Computed values

Task: estimate the r2SCAN+rVV10 result for P6/mmm NbAu2(11-20) on I-42m Cu2CdGeSe4(001) (remark: this method failed a lab check: work of separation).
Answer: interfacial work of separation 1.65 J m-2

Q: What does r2SCAN+rVV10 give for fcc Au(111) on top of orthorhombic YAlO3(100) (remark: this method failed a lab check: work of separation)?
A: The interfacial work of separation is 0.989 J m-2.

Task: estimate the r2SCAN+rVV10 result for monoclinic Pt5Se4(001) on top of L12 CuAu3(110).
Answer: interfacial work of separation 1.55 J m-2, closest atomic contact across the interface 2.41 Å and CPD 0.615 eV

Q: What does r2SCAN+rVV10 give for rhombohedral Bi2Te3(0001) on top of zinc-blende ZnTe(111)B?
A: The interfacial work of separation is 0.32 J m-2 and the closest atomic contact across the interface is 2.72 Å.

Q: What does r2SCAN+rVV10 give for F-43m BeTe(110) on I-42d ZnSiAs2(110)?
A: The interfacial work of separation is 1.39 J m-2, the minimum atom–atom separation across the interface is 2.19 Å and the dipole at the interface is -0.20 eV.

Q: What does r2SCAN+rVV10 give for zinc-blende ZnTe(110) on top of rhombohedral MgTiO3(10-14)?
A: The interfacial work of separation is 0.43 J m-2, the closest atomic contact across the interface is 1.99 Å and the interfacial dipole energy is 0.34 eV.

Q: What does r2SCAN+rVV10 give for P6/mmm LaGa2(10-12) on Fd-3m Fe3O4(100)?
A: The interfacial work of separation is 2.38 J m-2, the closest atomic contact across the interface is 2.05 Å and the CPD is -2.19 eV.

Q: What does r2SCAN+rVV10 give for rhombohedral Ga2O3(10-11) on top of rock-salt HoN(100)?
A: The interfacial work of separation is 1.84 J m-2, the closest atomic contact across the interface is 1.97 Å and the interfacial dipole energy is 2.63 eV.